ZnTe (F-43m), P_Te–Vac_Zn center
functional: r²SCAN
remark: P_Te–v_Zn can rearrange into a lower defect
lowest energy found at a separation of 5.07 Å relative to the nearest-neighbor pair (charge state -3): -0.80 eV